## SrLaCuGaO5 in Cc, gap: G0W0, wavelength: 248, period: 100, width: 30, height: 150
r²SCAN with the gap of VASP's G0W0@r²SCAN, with independent particles results
refractive index n of the film at 248 nm: 2.11
248 nm k value of the film: 0.20